DFT results

| formula | space group | functional | result |
|---|---|---|---|
| MgPbCdSnTe4 | #10 | SCAN | unit-cell volume (8 atoms) 241.6 Å³ |
| monoclinic LiYO2 | #14 | r2SCAN0 | unit-cell volume (Z = 4) 204.8 Å³ |
| Al2Ga2P2AsSb | #8 | CHGNet 0.3.0+D3(BJ) (machine-learned potential) | unit cell volume 357.8 Å³; number of formula units Z 2; volume per atom 22.37 Å³ |
| BaSrAu3Pb4As | #25 | GGA-PBEsol | unit cell volume (Z = 1) 278.1 Å³ |
| Sr2Ca2MgCdP4 | #8 | r2SCAN meta-GGA | unit-cell volume 500.3 Å³; number of formula units Z 2 |
| SrCaS2O8 | #148 | HSE06 hybrid DFT | volume of the conventional unit cell (hexagonal axes) 471.5 Å³; number of atoms in the cell 36; volume per atom 13.10 Å³ |
| cubic BaZrO3 | Pm-3m | r2SCAN meta-GGA | unit cell volume (5 atoms) 74.36 Å³; volume per atom 14.87 Å³ |
| MoS3 | #74 | HSE06 hybrid DFT | cell volume V 303.1 Å³; number of formula units Z 4 |
| Y3BiMo4N12 | #5 | GGA-PBEsol | cell volume V (Z = 2) 582.6 Å³; volume per atom 14.57 Å³ |
| CsKO2 | #15 | SevenNet-l3i5 (machine-learned potential) | cell volume 379.5 Å³; number of formula units Z 4; volume per atom 23.72 Å³ |
| MgPb3Se3Te | R3m | GFN1-xTB (tight binding) | conventional cell volume (hexagonal axes, 24 atoms) 670.3 Å³ |
| GeIr2O6 | #60 | r2SCAN meta-GGA | cell volume 365.4 Å³; number of atoms in the cell 36 |
| SrAgAl | Ima2 | r2SCAN meta-GGA | unit-cell volume 303.5 Å³; number of formula units Z 4 |
| Ba2CuBi | #225 | r2SCAN+rVV10 | unit-cell volume 565.0 Å³; number of atoms in the cell 16 |
| Pb3GeSn2 | #156 | HSE06 hybrid DFT | unit cell volume (Z = 1) 217.4 Å³; volume per atom 36.24 Å³ |
| Pt3TeBr4Cl2 | #6 | rev-vdW-DF2 | unit cell volume (10 atoms) 277.2 Å³; volume per atom 27.72 Å³ |
| Sn2C11Si | R3m | GGA-PBEsol | volume of the unit cell (hexagonal axes) 370.5 Å³; number of atoms in the cell 42 |
| Cs2OsO2Cl4 | I4/mmm | HSE06 hybrid DFT | cell volume V (Z = 2) 550.6 Å³ |
| MgZnPb2Br8 | #12 | r2SCAN+D3(BJ) | unit-cell volume 734.3 Å³; number of atoms in the cell 24 |
| lorandite (TlAsS2) | - | HSE06 hybrid DFT | conventional cell volume 908.8 Å³; number of formula units Z 8 |
| Zr3TeS5 | P31m | rev-vdW-DF2 | unit-cell volume (Z = 1) 218.2 Å³ |
| Ni3PdSi4 | #107 | r2SCAN meta-GGA | volume of the conventional unit cell 194.0 Å³; number of formula units Z 2 |
| Zr2Ni2Sn | #136 | r2SCAN meta-GGA | volume of the conventional unit cell 340.6 Å³; number of atoms in the cell 20 |
| NaLaZr2O6 | #65 | revPBE | unit cell volume 283.2 Å³; number of formula units Z 2 |